Simulation summary

Q: What does r2SCAN give for Bi4Sc5Se [I4/mmm]?
A: The total e–ph coupling constant is 0.37, the percentage of the electron-phonon coupling constant λ from the three lowest branches is 27 %, the T_c is 0.00 K, the T_c (anisotropic) is 6.0 K, the renormalized Sommerfeld coefficient γ_0(1 + λ_ep) is 9.3 mJ/(K² mol of formula units) and the density of states at the Fermi level for both spins is 0.29 per eV per atom.

Task: estimate the PBEsol result for D03 Fe3Ga [Fm-3m].
Answer: spin-resolved e-ph coupling parameter λ (minority spin) 0.38 and minority-spin transport electron-phonon coupling constant 0.38

Task: estimate the r2SCAN result for MgRhRuTa [F-43m].
Answer: total e–ph coupling constant 0.04, percentage of the electron-phonon coupling constant λ from the three lowest branches 28 %, T_c 0.00 K, T_c (anisotropic) 0.00 K, renormalized Sommerfeld coefficient γ_0(1 + λ_ep) 0.75 mJ/(K² mol of formula units) and density of states at the Fermi level for both spins 0.08 per eV per atom

Q: What does PBEsol give for C14 TiZn2?
A: The spin-resolved e-ph coupling parameter λ (minority spin) is 0.40 and the minority-spin transport electron-phonon coupling constant is 0.41.

Q: What does PBEsol give for Co4Fe [I4/m]?
A: The spin-resolved e-ph coupling parameter λ (minority spin) is 1.17 and the minority-spin transport electron-phonon coupling constant is 1.13.